Simulation summary

Within r²SCAN with HSE06 band edges, a vacant Te site in orthorhombic IrPTe [Pbca, #61] (under the most favorable growth conditions for the defect) (remark: further charges may be stable) is found to have a formation energy with Fermi level at valence band top (charge +1) of 2.16 eV, a formation energy with Fermi level at valence band top (charge 0) of 3.02 eV, a formation energy with Fermi level at valence band top (charge -1) of 4.03 eV, a formation energy with Fermi level at valence band top (charge -2) of 5.56 eV, a formation energy with Fermi level at valence band top (charge -3) of 7.39 eV and a formation energy with Fermi level at valence band top (charge -4) of 9.43 eV.
Within r²SCAN+rVV10 with HSE06 band edges, a substitutional Ni impurity at the Mg site in tetragonal MgZnSe$_{2}$ [I$\bar{4}$2d, #122] (under the most favorable growth conditions for the defect) is found to have a formation energy with Fermi level at valence band top (charge +2) of 0.82 eV, a formation energy with Fermi level at valence band top (charge +1) of 0.11 eV, a formation energy with Fermi level at valence band top (charge 0) of 0.59 eV, a formation energy with Fermi level at valence band top (charge -1) of 2.87 eV and a formation energy with Fermi level at valence band top (charge -2) of 6.61 eV.
A Zn antisite on the Cd site in cubic CdZn$_{3}$Te$_{4}$ [P$\bar{4}$3m, #215] (under the most favorable growth conditions for the defect) was studied in r²SCAN+rVV10 with HSE06 band edges, where its formation energy with Fermi level at valence band top (charge 0) equals -0.08 eV.
O vacancy in Bi2PdZrO6 [C2] (site 4c at 0.09 0.2 0.3, in the growth that favours it most) was studied in r²SCAN with HSE06 band edges (remark: further charges may be stable), where its formation energy with Fermi level at valence band top (charge +2) equals -1.17 eV, its formation energy with Fermi level at valence band top (charge +1) equals 0.39 eV and its formation energy with Fermi level at valence band top (charge 0) equals 1.79 eV.
Within r²SCAN+rVV10 with HSE06 band edges, a substitutional Pr impurity at the Mg site in monoclinic magnesium chloride diammoniate [C2/m, #12] (in equilibrium with the competing phases the host would decompose into) (remark: The perfect crystal gains by a distortion that a defect or a carrier set off in another calculation, so it is probably unstable at 0 K, and these numbers are for the undistorted form) is found to have a formation energy with Fermi level at valence band top (charge +1) of -2.26 eV, a formation energy with Fermi level at valence band top (charge 0) of 2.82 eV and a formation energy with Fermi level at valence band top (charge -1) of 9.30 eV.
N on O's site in Sr3SbBO3 [P63/mmc] (in the growth that favours it most) was studied in r²SCAN with HSE06 band edges (remark: further charges may be stable), where its formation energy with Fermi level at valence band top (charge 0) equals 1.21 eV and its formation energy with Fermi level at valence band top (charge -1) equals 2.14 eV.
A Ge antisite on the S site in monoclinic copper germanium sulfide [Cc, #9] (4a site (0.38, 0.08, 0.13), most favorable growth conditions for the defect) was studied in r²SCAN with HSE06 band edges (remark: further charges may be stable), where its formation energy with Fermi level at valence band top (charge -1) equals 1.74 eV and its formation energy with Fermi level at valence band top (charge -2) equals 2.99 eV.
A substitutional O impurity at the P site in gallium phosphide (under the most favorable growth conditions for the defect) was studied in r²SCAN with HSE06 band edges, where its formation energy with Fermi level at valence band top (charge +1) equals 1.14 eV, its formation energy with Fermi level at valence band top (charge 0) equals 2.34 eV and its formation energy with Fermi level at valence band top (charge -1) equals 3.97 eV.
Within r²SCAN with HSE06 band edges, a substitutional Mn impurity at the Mo site in α-dibismuth trimolybdenum dodecaoxide (site 4e, (x, y, z) = (0.26, 0.13, 0.8), μ limit with the lowest defect E$_{form}$) is found to have a formation energy with Fermi level at valence band top (charge -1) of 4.11 eV, a formation energy with Fermi level at valence band top (charge -2) of 6.57 eV and a formation energy with Fermi level at valence band top (charge -3) of 9.19 eV.
Within r²SCAN+rVV10 with HSE06 band edges, a substitutional Se impurity at the As site in orthorhombic RbGe$_{3}$As$_{3}$ [Pnma, #62] (4c site (0.12, 0.25, 0.42), most favorable growth conditions for this defect) is found to have a formation energy with Fermi level at valence band top (charge +1) of 0.51 eV, a formation energy with Fermi level at valence band top (charge 0) of 1.39 eV and a formation energy with Fermi level at valence band top (charge -1) of 2.05 eV.
Within r²SCAN with HSE06 band edges, Ho on Sr's site in Sr2TiO(PO4)2 [Cc] (site 4a at 0 0.38 0.5, in the growth that favours it most) (remark: further charges may be stable) is found to have a formation energy with Fermi level at valence band top (charge +1) of -2.90 eV and a formation energy with Fermi level at valence band top (charge 0) of 0.55 eV.
Within r²SCAN+rVV10 with HSE06 band edges, a substitutional Ni impurity at the Pa site in cubic RbPaS$_{3}$ [Pm$\bar{3}$m, #221] (under the most favorable growth conditions for the defect) is found to have a formation energy with Fermi level at valence band top (charge +1) of 3.18 eV, a formation energy with Fermi level at valence band top (charge 0) of 3.14 eV, a formation energy with Fermi level at valence band top (charge -2) of 4.50 eV and a formation energy with Fermi level at valence band top (charge -3) of 4.67 eV.